Simulation summary

compound; space group; measured; method; result
CaAg₅Zn₂; #71; -; r²SCAN; "unscreened Drude plasma energy 5.62 eV; minimum unscreened ħω_p over polarizations 5.39 eV; lowest plasmon energy 7.89 eV; plasmonic figure of merit −ε′/ε″ at 633 nm 2.5; solar energy absorption of an opaque layer 18 %; visible light transmittance of a 10 nm film 40 %"
zirconium disulfide; #164; thermal conductivity 2.22 W/(m K); Boltzmann equation in r2SCAN+rVV10; "ratio of coherence conductivity κc to total lattice thermal conductivity κL at 300 K (BTE with the r2SCAN functional) 0.85 %; ratio of maximum to minimum directional lattice thermal conductivity at 300 K from the Boltzmann transport equation with the r2SCAN functional 4.83; 300 K lattice thermal conductivity (LTC) in the lowest-κ direction from r2SCAN Boltzmann transport calculations 3.46 W/(m·K); mean phonon Γ/ω at 300 K (r2SCAN BTE) 3.83 %; mean phonon thermal conductivity κph at 300 K calculated using r2SCAN with van der Waals corrections 12.28 W/(m·K)"
I4/mmm CaO2(001) on R-3m LiCoO2(0001); -; -; r2SCAN+rVV10; "interface separation energy 0.871 J m-2; minimum atom–atom distance between film and substrate 1.89 Å; interface dipole 1.12 eV"
Ca₂La₂PdPt₂; #12; -; r²SCAN; bulk resistivity times mean free path along the axis where the product is largest 33.8 ×10⁻¹⁶ Ω m²
Ge₂Si; #141; -; PBEsol; volume per atom 21.9 A^3/atom
Rb₂Li₂SiO₄; #2; -; r²SCAN; "high-frequency edge of the phonon DOS 996 cm-1; highest zone-center longitudinal optical phonon frequency 996 cm-1; ⟨ωph⟩ 377 cm-1; TD derived from the average phonon frequency 724 K; max. phononic bandgap width 159 cm-1; zero-point vibrational energy 70.2 meV atom⁻¹"
LaYbSe₃; #63; -; r2SCAN+rVV10; "orbital-resolved DOS at EF for La 5d (eV⁻¹ per La atom) 0.014; orbital-resolved DOS at EF for La 4f (eV⁻¹ per La atom) 0.013; orbital-resolved DOS at EF for Yb 5d (eV⁻¹ per Yb atom) 0.017; orbital-resolved DOS at EF for Yb 4f (eV⁻¹ per Yb atom) 1.11; orbital-resolved DOS at EF for Se 4p (eV⁻¹ per Se atom) 0.10"
Zr₂MnZn₁₆; #160; -; r²SCAN; "d(log moment)/d(log volume) 0.69; inverse volume compressibility 109 GPa"